## rhombohedral NiPt2In4 (R-3m)
DFT (r2SCAN) results
reflectance (450 nm): 55 %
reflectance (550 nm): 63 %
reflectance (633 nm): 65 %
reflectance (650 nm): 65 %

## ZrTiTa4Mo6 (C2/m), at 5 GPa
EAM (force field) results
lowest optical phonon at the zone centre (negative if imaginary): 82.56 cm⁻¹

## (110)-oriented β-Li3VO4 surface
DFT (r2SCAN) results
surface energy: 0.5 J/m2

## C14H10CdN12S2 (C2/c)
r²SCAN+rVV10 shifted to the HSE06 gap results
refractive index at 589 nm (along b): 1.63
refractive index at 589 nm (along a): 1.91
refractive index at 589 nm (perpendicular to the ab plane): 2.04

## monoclinic SrCaNi (P2_1/m)
r²SCAN+rVV10 results
resistivity times mean free path along worst axis: 29.8 ×10⁻¹⁶ Ω m²

## tetragonal GaAlO3 (I-4m2)
DFT (r2SCAN) results
net magnetic moment: 0.0 μB/atom

## K3YbV2O8 (P-3m1)
DFT (r2SCAN) results
energy above hull: 0.0 meV/atom
cohesive energy: 5.34 eV/atom
density: 3.85 g/cm³
formation energy with spin-orbit coupling: -2.754 eV/atom

## monoclinic Ba3LaO4 (C2/m)
DFT (r2SCAN) results
mean Bader charge (Ba): 1.32 e
mean Bader charge (La): 1.94 e
mean Bader charge (O): -1.47 e

## Zr6NiBi2 (P-62m)
DFT (r2SCAN) results
bulk modulus: 112 GPa

## tetragonal CaPdPtGa2 (I-4m2)
DFT (r2SCAN) results
nearest neighbours (Pd–Ga): 2.50 Å
nearest neighbours (Pt–Ga): 2.50 Å
nearest neighbours (Ca–Ga): 3.22 Å

## cubic SrMgTi2O6 (Fm-3m)
HSE06+BSE results
binding energy of the lowest direct exciton: 0.422 eV
refractive index at 589 nm with excitons: 2.489

## cubic HoCu4Au (F-43m), recoil-free γ-ray resonance absorption by gold-197
DFT (r2SCAN) results
quadrupole splitting (Au): 0.00 mm/s

## rhombohedral BaTiO3
DFT (r2SCAN) results
thermal pressure at 300 K (a): 3.6 MPa/K
thermal pressure at 300 K (b): 3.6 MPa/K
thermal pressure at 300 K (c): 2.9 MPa/K

## cubic Y2Si2O7 (Fd-3m)
B3LYP results
calculated band gap: 7.1 eV

## Sr2CoReO6 (P21/c)
r²SCAN+U results
mean electron effective mass: 2.50 m_e

## monoclinic Sr7Mo4O19 (C2/m)
r²SCANh results
calculated least direct gap: 3.32 eV
calculated band gap with spin-orbit coupling: 3.28 eV
density: 5.52 g/cm³
energy above competing phases: 14 meV/atom